Simulation summary

MgSb2Se4 (C2/m, #12); r2SCAN+rVV10 shifted to the HSE06 gap; long-wavelength limit of the optical refractive index n∞: 3.81; ion-clamped dielectric constant: 14.5; index of refraction at 589 nm: 4.82; birefringence Δn at long wavelengths: 0.310; birefringence at a wavelength of 589 nm: 0.885; energy at which direct absorption first reaches 1 per micrometre: 1.29 eV
Cs2CoP4O12 (P21/c); r2SCAN+U shifted to the HSE06 gap; long-wavelength limit of the optical refractive index n∞: 1.56; ion-clamped dielectric constant: 2.45; index of refraction at 589 nm: 1.58; birefringence Δn at long wavelengths: 0.015; birefringence at a wavelength of 589 nm: 0.016; reciprocal dispersive power: 74
Sc2O2IBr (C2/m, #12); r2SCAN+rVV10 shifted to the HSE06 gap; long-wavelength limit of the optical refractive index n∞: 2.08; ion-clamped dielectric constant: 4.33; index of refraction at 589 nm: 2.14; birefringence Δn at long wavelengths: 0.089; birefringence at a wavelength of 589 nm: 0.100; reciprocal dispersive power: 24
CsK2LaV2O8 (P2_1/m, #11); r2SCAN shifted to the HSE06 gap; long-wavelength limit of the optical refractive index n∞: 1.86; ion-clamped dielectric constant: 3.47; index of refraction at 589 nm: 1.90; birefringence Δn at long wavelengths: 0.023; birefringence at a wavelength of 589 nm: 0.024; reciprocal dispersive power: 32
KBiW2O8 (C2/c); r2SCAN shifted to the HSE06 gap; long-wavelength limit of the optical refractive index n∞: 2.20; ion-clamped dielectric constant: 4.85; index of refraction at 589 nm: 2.28; birefringence Δn at long wavelengths: 0.068; birefringence at a wavelength of 589 nm: 0.077; reciprocal dispersive power: 21
K4CrPu3S8 (R-3m, #166); r2SCAN+rVV10 shifted to the HSE06 gap; long-wavelength limit of the optical refractive index n∞: 2.45; ion-clamped dielectric constant: 5.99; index of refraction at 589 nm: 2.56; birefringence Δn at long wavelengths: 0.462; birefringence at a wavelength of 589 nm: 0.560; energy at which direct absorption first reaches 1 per micrometre: 1.69 eV
C17H14N2O3 (P-1); r2SCAN+rVV10 shifted to the HSE06 gap; long-wavelength limit of the optical refractive index n∞: 1.83; ion-clamped dielectric constant: 3.36; index of refraction at 589 nm: 1.89; birefringence Δn at long wavelengths: 0.367; birefringence at a wavelength of 589 nm: 0.417; reciprocal dispersive power: 17
Li6CaCl8 (Fm-3m, #225); r2SCAN shifted to the HSE06 gap; long-wavelength limit of the optical refractive index n∞: 1.71; ion-clamped dielectric constant: 2.91; index of refraction at 589 nm: 1.73; reciprocal dispersive power: 49; energy at which direct absorption first reaches 1 per micrometre: 7.40 eV; theoretical absorption onset energy minus bandgap: 0.01 eV
Mn3In2Sb3O14 (C2/m, #12); r2SCAN+U shifted to the HSE06 gap; long-wavelength limit of the optical refractive index n∞: 2.00; ion-clamped dielectric constant: 4.01; index of refraction at 589 nm: 2.05; birefringence Δn at long wavelengths: 0.066; birefringence at a wavelength of 589 nm: 0.069; energy at which direct absorption first reaches 1 per micrometre: 2.91 eV
Cs2InVBr6 (Fm-3m); r2SCAN+U+rVV10 shifted to the HSE06 gap; long-wavelength limit of the optical refractive index n∞: 2.16; ion-clamped dielectric constant: 4.65; index of refraction at 589 nm: 2.51; energy at which direct absorption first reaches 1 per micrometre: 2.39 eV; theoretical absorption onset energy minus bandgap: 1.06 eV; energy at which direct absorption first reaches 10 per micrometre: 2.51 eV
C2H6Cd3I6N2O2 (Pnnm, #58); r2SCAN+rVV10 shifted to the HSE06 gap; long-wavelength limit of the optical refractive index n∞: 2.01; ion-clamped dielectric constant: 4.05; index of refraction at 589 nm: 2.09; birefringence Δn at long wavelengths: 0.007; birefringence at a wavelength of 589 nm: 0.008; reciprocal dispersive power: 18
GaCmO3 (Pnma); r2SCAN shifted to the HSE06 gap; long-wavelength limit of the optical refractive index n∞: 2.09; ion-clamped dielectric constant: 4.36; index of refraction at 589 nm: 2.12; birefringence Δn at long wavelengths: 0.025; birefringence at a wavelength of 589 nm: 0.027; reciprocal dispersive power: 45